First-principles data

Nb₂Mn₄GeSi (space group P4/mmm) / PET-OMat-S (machine-learned potential) / unit cell volume: 105.9 Å³ / number of formula units Z: 1
TiSiC₂ (space group Ima2) / PBEsol / unit cell volume (Z = 8): 371.2 Å³
ZrMoO5 (space group I4mm) / PET-MAD-S 1.6 (machine-learned potential) / cell volume (14 atoms): 270.4 Å³
Hf₂GeN (space group P6₃/mmc) / TM / cell volume V: 119.5 Å³ / number of formula units Z: 2
Cu₂NF (space group P4̄m2) / PBE / unit cell volume: 48.46 Å³ / number of atoms in the cell: 4 / volume per atom: 12.11 Å³
hexagonal Y₂O₂S / r²SCAN / volume of the unit cell (Z = 1): 82.25 Å³
CsKClI (space group P4/mmm) / PBE / unit cell volume (4 atoms): 194.3 Å³
InGa4YN6 (space group P3m1) / PBEsol / cell volume V: 156.5 Å³ / number of formula units Z: 1 / volume per atom: 13.04 Å³
Ni₅CuAl₆ (space group Cmmm) / EAM (force field) / unit cell volume (Z = 2): 321.2 Å³ / volume per atom: 13.39 Å³
Zr4Rh4SbAs3 (space group P-43m) / r²SCAN / cell volume (12 atoms): 230.9 Å³
CdIn3Ir4Rh4Al4 (space group P-43m) / r²SCAN / conventional cell volume (16 atoms): 241.2 Å³
FeCuC (space group C2/m) / r²SCAN / volume of the conventional unit cell: 1179 Å³ / number of atoms in the cell: 108
BC₂P (space group I4̄2d) / r²SCAN / unit cell volume: 129.0 Å³ / number of formula units Z: 4 / volume per atom: 8.060 Å³
InAl₂NAs₂ (space group P3m1) / r²SCAN / cell volume V (Z = 2): 240.3 Å³ / volume per atom: 20.03 Å³
FrInO₂ (space group I4̄2d) / PET-MAD-S 1.6 (machine-learned potential) / cell volume (Z = 4): 350.3 Å³
HgNi3O4 (space group R-3m) / r2SCAN+U / unit cell volume (hexagonal axes, 24 atoms): 247.2 Å³ / volume per atom: 10.30 Å³